Formula	Space group	Theory	Result
SnPb3	P-4m2	PBE	cell volume 168.5 Å³; number of formula units Z 1; volume per atom 42.12 Å³
Zn2SiGeP4	Pm	r2SCAN	cell volume 156.5 Å³; number of formula units Z 1; volume per atom 19.56 Å³
Rb2LiIrH6	P-3m1	PET-OMat-S+D3(BJ) (machine-learned potential)	cell volume (10 atoms) 146.7 Å³
NbRuWTe6	P21	r2SCAN+rVV10	cell volume 1932 Å³; number of formula units Z 8; volume per atom 26.84 Å³
Er2Mo2O7	P21	r2SCAN+U	cell volume (Z = 4) 539.4 Å³
MnRh2Al4	R-3m	PET-OMat-S (machine-learned potential)	cell volume (hexagonal axes) 312.9 Å³; number of formula units Z 3; volume per atom 14.90 Å³
PdIn2Se4	I4/mmm	r2SCAN+rVV10	cell volume 329.3 Å³; number of formula units Z 2
Ba8Hf3Nb4O24	P-3m1	HSE06	cell volume 561.6 Å³; number of formula units Z 1
BiTeCl	P63mc	r2SCAN0	cell volume 206.3 Å³; number of atoms in the cell 6
Zn3PSb	Pmm2	LDA	cell volume (5 atoms) 100.4 Å³
Y3Ag2Ga	P-3m1	r2SCAN	cell volume (Z = 1) 141.4 Å³; volume per atom 23.57 Å³
PrRu4P12	Im-3	r2SCAN, at 300 K with vibrations	cell volume (Z = 2) 531.8 Å³